Simulation summary

potassium niobium oxide KNbO3 [P4mm] by r²SCAN+rVV10 => unit cell volume 64.16 Å³, number of atoms in the cell 5, volume per atom 12.83 Å³
Ca2Sb2O7 [C2/m] by Hartree-Fock => unit cell volume 358.4 Å³, number of atoms in the cell 22
potassium lanthanum hafnium selenide KLaHf2Se6 [P4/mmm] by DFT-r2SCAN => unit cell volume (10 atoms) 278.0 Å³
β-Zn2V2O7 by PET-OMAD-S (machine-learned potential) => unit cell volume (Z = 2) 263.4 Å³
Ag2AlBS4 [Pc] by DFT-r2SCAN => unit cell volume (Z = 2) 299.8 Å³
Ca3AsPO8 [R3m] by PET-OMAD-S (machine-learned potential) => unit cell volume (hexagonal axes) 468.1 Å³, number of atoms in the cell 39
lithium tantalum selenide Li3TaSe4 [I-43m] by HSEsol => unit cell volume (64 atoms) 1225 Å³, volume per atom 19.14 Å³
Mg2Pb5S5Se2 [Cm] by DFT-PBEsol => unit cell volume 674.7 Å³, number of formula units Z 2
zirconium oxide ZrO2 [R-3m] by rVV10 => unit cell volume (hexagonal axes) 373.7 Å³, number of atoms in the cell 27, volume per atom 13.84 Å³
intermetallic MgIrNiGa [F-43m] by DFT (LDA) => unit cell volume (Z = 4) 208.3 Å³
barium iridium rhodium phosphide BaIrRhP2 [I-4m2] by DFT-r2SCAN => unit cell volume (10 atoms) 198.9 Å³
zirconium titanium silicide ZrTiSi4 [F222] by DFT-PBEsol => unit cell volume (24 atoms) 362.2 Å³
CoTi2O4 [Fd-3m] by BEEF-vdW (remark: doubtful) => unit cell volume (56 atoms) 623.1 Å³
Al2GaP2As [Imm2] by DFT (LDA) => unit cell volume (12 atoms) 249.7 Å³, volume per atom 20.81 Å³
BaSrHfNbO6 [F-43m] by DFT-PBEsol => unit cell volume 546.6 Å³, number of atoms in the cell 40, volume per atom 13.67 Å³
sodium mercury chloride Na2HgCl4 [Cmmm] by DFT-PBEsol => unit cell volume 352.9 Å³, number of atoms in the cell 14, volume per atom 25.21 Å³
indium yttrium aluminum nitride InY2AlN4 [P3m1] by PET-OMat-S (machine-learned potential) => unit cell volume 127.2 Å³, number of formula units Z 1
lutetium technetium boride LuTcB2 [Pnma] by DFT-r2SCAN => unit cell volume 192.8 Å³, number of formula units Z 4
lithium manganese oxide Li8MnO6 [R-3] by DFT-r2SCAN => unit cell volume (hexagonal axes) 355.5 Å³, number of formula units Z 3, volume per atom 7.900 Å³
Mo2Co [I4/mcm] by DFT-r2SCAN => unit cell volume (12 atoms) 166.8 Å³
indium gallium phosphide InGa4P5 [I-4] by DFT-r2SCAN => unit cell volume 424.9 Å³, number of formula units Z 2
ZrTiSiGe [Pmm2] by DFT-PBEsol => unit cell volume 134.6 Å³, number of formula units Z 2, volume per atom 16.82 Å³
Sr8RhAu2 [C2/m] by r²SCAN+SOC => unit cell volume 903.0 Å³, number of formula units Z 2, volume per atom 41.04 Å³
Fe2PBr [R-3m] by DFT-PBEsol => unit cell volume (hexagonal axes, Z = 3) 173.1 Å³
CaTlSbBr3Cl3 [P1] by PET-OMAD-S (machine-learned potential) => unit cell volume (Z = 1) 301.8 Å³
intermetallic Pt3Cu4Zn [Immm] by DFT-r2SCAN => unit cell volume 211.2 Å³, number of formula units Z 2
Ge3N2 [R3m] by DFT-PBE => unit cell volume (hexagonal axes, Z = 3) 211.6 Å³
Mg2ZnSi2GeP6 [Cm] by DFT-r2SCAN => unit cell volume (Z = 2) 501.5 Å³, volume per atom 20.89 Å³
zirconium nickel antimonide Zr2NiSb [P21/m] by DFT-r2SCAN => unit cell volume (8 atoms) 158.5 Å³
intermetallic ScHfRuPt [F-43m] by DFT (LDA) => unit cell volume 263.1 Å³, number of formula units Z 4
Na2Si2S5 [Cmcm] by DFT-r2SCAN => unit cell volume (72 atoms) 1689 Å³, volume per atom 23.46 Å³
Mg2ZnS2Se [Cm] by PET-MAD-S 1.6 (machine-learned potential) => unit cell volume (12 atoms) 272.4 Å³